BaSr$_{2}$Fe$_{2}$O$_{6}$ in I4/mmm by r2SCAN+U → root-mean-square displacement of Ba along one axis at 298 K 0.077 Å, root-mean-square displacement of Sr along one axis at 298 K 0.083 Å, root-mean-square displacement of Fe along one axis at 298 K 0.067 Å, root-mean-square displacement of O along one axis at 298 K 0.095 Å
alpha-AlH$_{3}$ by r²SCAN → root-mean-square displacement of Al along one axis at 298 K 0.081 Å, root-mean-square displacement of H along one axis at 298 K 0.148 Å
Zr$_{2}$V$_{3}$Ru in P6$_{3}$/mmc by r²SCAN → root-mean-square displacement of Zr along one axis at 298 K 0.067 Å, root-mean-square displacement of V along one axis at 298 K 0.073 Å, root-mean-square displacement of Ru along one axis at 298 K 0.063 Å
Ba2Zn2As3 in C2/m by r2SCAN+rVV10 → root-mean-square displacement of Ba along one axis at 298 K 0.097 Å, root-mean-square displacement of Zn along one axis at 298 K 0.110 Å, root-mean-square displacement of As along one axis at 298 K 0.093 Å
KNaEuNbO$_{5}$ in P4/nmm by r²SCAN → root-mean-square displacement of K along one axis at 298 K 0.162 Å, root-mean-square displacement of Na along one axis at 298 K 0.093 Å, root-mean-square displacement of Eu along one axis at 298 K 0.075 Å, root-mean-square displacement of Nb along one axis at 298 K 0.071 Å, root-mean-square displacement of O along one axis at 298 K 0.101 Å
AgI in P6$_{3}$mc by r2SCAN+rVV10 → root-mean-square displacement of Ag along one axis at 298 K 0.204 Å, root-mean-square displacement of I along one axis at 298 K 0.176 Å
TeO3 in Pnna by r²SCAN → root-mean-square displacement of Te along one axis at 298 K 0.065 Å, root-mean-square displacement of O along one axis at 298 K 0.086 Å
K$_{2}$PdP$_{2}$ in Cmcm by r2SCAN+rVV10 → root-mean-square displacement of K along one axis at 298 K 0.157 Å, root-mean-square displacement of Pd along one axis at 298 K 0.120 Å, root-mean-square displacement of P along one axis at 298 K 0.130 Å